When Al2InN4Sc (No. 115) (pressure: 5 GPa) is calculated with PBEsol on HSE06 bands with spin–orbit coupling, the one-third of the trace of the electron mobility tensor at room temperature is 664.5 cm²/(V s), the electron mobility in the ab plane at room temperature is 648.9 cm²/(V s), the electron mobility parallel to c at room temperature is 695.8 cm²/(V s), the orientation-averaged mobility of holes at room temperature is 33.73 cm²/(V s), the basal-plane μ_p at room temperature is 38.63 cm²/(V s) and the hole mobility μ_h along [001] at room temperature is 23.92 cm²/(V s).